Calculated properties

[PBEsol] MnRhBi₃ (Cmmm, No. 65): largest spin polarisation along any direction of a current that phonons alone scatter = 0.00 %, size of the mean spin polarisation of a current that phonons alone scatter = 0.00 %, phonon-limited resistivity at 300 K along the best direction = 71.58 μΩ cm